Computed values

TiCuZnGa (Pmmm) / r²SCAN / energy above hull 56 meV/atom / cohesive energy 3.50 eV/atom / states at Fermi level 0.57 per eV per atom / unenhanced Sommerfeld coefficient 5.36 mJ/(mol K²) / density 7.23 g/cm³
SrPd3O6 (Cmmm) / r²SCAN / energy above hull 0.0 meV/atom / cohesive energy 4.21 eV/atom / states at Fermi level 0.07 per eV per atom / unenhanced Sommerfeld coefficient 1.7 mJ/(mol K²) / density 6.89 g/cm³